{"compound": "LN-type zinc metastannate", "measured": "band gap = 3.4 eV", "method": "PBE0", "band gap by PBE0 [eV]": 3.83}